Simulation summary

## TiAl(110) on SiC(110) [F-43m]
r2SCAN+rVV10 with HSE06 band edges results
remark: this method failed a lab check: a barrier's change between two metals on one substrate
electron barrier height: 0.53 eV
hole barrier height: 1.69 eV

## hexagonal C(0001) on cubic ZrO2(111)
r2SCAN+rVV10 with HSE06 band edges results
remark: this method failed a lab check: a barrier's change between two metals on one substrate
electron barrier height: 1.42 eV
hole barrier height: 3.57 eV

## FeNi3(110) on Ag2O(110)
r2SCAN+rVV10 with HSE06 band edges results
remark: this method failed a lab check: a barrier's change between two metals on one substrate
electron barrier height: 0.03 eV
hole barrier height: 1.00 eV

## tetragonal YSi2(001) on InSb(110)
r2SCAN+rVV10 with HSE06 band edges results
remark: this method failed a lab check: a barrier's change between two metals on one substrate
electron barrier height: -0.29 eV
hole barrier height: 0.38 eV

## GaN(0001)/Hf2Si interface
r2SCAN with HSE06 band edges results
remark: this method failed its lab check
electron barrier height: 1.31 eV
hole barrier height: 1.84 eV

## Sn(100) on CaF2(111)
r2SCAN+rVV10 with HSE06 band edges results
remark: this method failed a lab check: a barrier's change between two metals on one substrate
electron barrier height: 3.73 eV
hole barrier height: 5.77 eV

## Sb2Te(0001) on Ca3SiO(110)
r2SCAN+rVV10 with HSE06 band edges results
remark: this method failed a lab check: a barrier's change between two metals on one substrate
electron barrier height: 0.92 eV
hole barrier height: -0.37 eV

## Fm-3m Ca(111) on F-43m BAs(111)A, fit 2
r2SCAN+rVV10 with HSE06 band edges results
remark: this method failed a lab check: a barrier's change between two metals on one substrate
electron barrier height: 1.21 eV
hole barrier height: 0.544 eV

## Si(111)/ErPt3 interface
r2SCAN with HSE06 band edges results
remark: this method failed its lab check; 4f levels left out
electron barrier height: 0.67 eV
hole barrier height: 0.45 eV

## Fm-3m Ni(100) on R-3m B6O(01-12)
r2SCAN+rVV10 with HSE06 band edges results
remark: this method failed a lab check: a barrier's change between two metals on one substrate
electron barrier height: 1.43 eV
hole barrier height: 1.37 eV

## diamond(100)/ScRh interface
r2SCAN with HSE06 band edges results
remark: this method failed its lab check
electron barrier height: 4.49 eV
hole barrier height: 0.81 eV

## 6H-SiC(0001)/ZrAg interface
r2SCAN with HSE06 band edges results
remark: this method failed its lab check
electron barrier height: 1.13 eV
hole barrier height: 1.78 eV

## InAlAs2(001)/TiSi2 interface
r2SCAN with HSE06 band edges results
remark: this method failed a lab check: a barrier's change between two contacts on one III–V crystal; this method failed a lab check: a barrier's change between two nitrides or other such compounds on Si or Ge
electron barrier height: 0.54 eV
hole barrier height: 0.82 eV

## Ti2AlC on BeTe(110)
r2SCAN with HSE06 band edges results
remark: this method failed a lab check: a barrier's change between two contacts on one III–V crystal; this method failed a lab check: a barrier's change between two nitrides or other such compounds on Si or Ge
electron barrier height: 1.54 eV
hole barrier height: 0.87 eV

## Pd(110) on ZnGeAs2(110)
r2SCAN+rVV10 with HSE06 band edges results
remark: this method failed a lab check: a barrier's change between two metals on one substrate
electron barrier height: 0.653 eV
hole barrier height: 0.369 eV

## TaB2(0001) on K2Se(111)
r2SCAN+rVV10 with HSE06 band edges results
remark: this method failed a lab check: a barrier's change between two metals on one substrate
electron barrier height: 2.52 eV
hole barrier height: 0.44 eV

## W5Si3(100) on 4H SiC(10-10)
r2SCAN+rVV10 with HSE06 band edges results
remark: this method failed a lab check: a barrier's change between two metals on one substrate
electron barrier height: 1.54 eV
hole barrier height: 1.61 eV

## Fm-3m ScAs(100) on Pnma BaCu2Se2(100)
r2SCAN+rVV10 with HSE06 band edges results
remark: this method failed a lab check: a barrier's change between two metals on one substrate
electron barrier height: 0.963 eV
hole barrier height: 0.726 eV

## Ni3C(10-14) on cubic ZnS(110)
r2SCAN+rVV10 with HSE06 band edges results
remark: this method failed a lab check: a barrier's change between two metals on one substrate
electron barrier height: 1.61 eV
hole barrier height: 1.79 eV

## Ca(111) on KErS2(0001)
r2SCAN+rVV10 with HSE06 band edges results
remark: this method failed a lab check: a barrier's change between two metals on one substrate; 4f levels left out
electron barrier height: 2.95 eV
hole barrier height: 0.245 eV

## P6/mmm HfB2(0001) on Aem2 Bi2TeO5(100)
r2SCAN+rVV10 with HSE06 band edges results
remark: this method failed a lab check: a barrier's change between two metals on one substrate
electron barrier height: 1.73 eV
hole barrier height: 1.36 eV

## GaAs(100)/TaPd3 interface
r2SCAN with HSE06 band edges results
remark: this method failed its lab check
electron barrier height: 0.62 eV
hole barrier height: 0.60 eV

## RuAl(110)/Hf-terminated SrHfO3(101) interface
r2SCAN+rVV10 with HSE06 band edges results
electron barrier height: 2.67 eV

## ZnTe(001)/Ni3Si interface
r2SCAN with HSE06 band edges results
remark: this method failed its lab check
electron barrier height: 1.41 eV
hole barrier height: 0.55 eV